Calculated properties

At the r2SCAN+rVV10 level, Cs2ZnBrF3 (space group Pnma) shows a magnetic moment of 0.0 μB/atom.
According to G0W0@r2SCAN, M'-LuTaO4 has a smallest vertical gap minus band gap by single-shot GW on r2SCAN orbitals of 0.36 eV.